Simulation summary

Within r2SCAN+rVV10, CsRb2Pb2Br7 [C2/m] is found to have a nearest-neighbour Pb–Br distance of 2.91 Å, a nearest-neighbour Rb–Br distance of 3.33 Å and a nearest-neighbour Cs–Br distance of 4.01 Å.
Within r2SCAN+rVV10, SrCaMgAsP [Cmc21] is found to have a nearest-neighbour Mg–P distance of 2.55 Å, a nearest-neighbour Mg–As distance of 2.72 Å, a nearest-neighbour Ca–P distance of 2.86 Å and a nearest-neighbour Sr–P distance of 3.08 Å.
Within r2SCAN, Zr4Nb2Al3C3 [C2/c] is found to have a nearest-neighbour Nb–C distance of 2.18 Å, a nearest-neighbour Zr–C distance of 2.30 Å and a first-neighbor distance r(Al–Al) of 2.85 Å.
Within r2SCAN, Y3Ga2Ge3 [I4cm] is found to have a nearest-neighbour Ga–Ge distance of 2.60 Å and a nearest-neighbour Y–Ge distance of 2.73 Å.
Ni3CuGa2 [P4/mmm] was studied in r2SCAN, where its nearest-neighbour Ni–Ga distance equals 2.44 Å and its nearest-neighbour Ni–Cu distance equals 2.47 Å.
Mg7Ga2Al2 [C2/m] was studied in r2SCAN, where its nearest-neighbour Ga–Al distance equals 2.75 Å, its nearest-neighbour Mg–Ga distance equals 2.76 Å and its first-neighbor distance r(Mg–Mg) equals 2.83 Å.
NiC4N6 (Ni(dca)2) [P42/mnm] was studied in r2SCAN, where its nearest-neighbour C–N distance equals 1.16 Å and its nearest-neighbour Ni–N distance equals 2.02 Å.
Ta3Nb2Mo2 [R-3m] was studied in r2SCAN, where its nearest-neighbour Ta–Mo distance equals 2.72 Å and its nearest-neighbour Nb–Mo distance equals 2.75 Å.